[OFR2] Ta₂CN in Cmc2₁, no. 36: enthalpy of formation = -0.87 eV/atom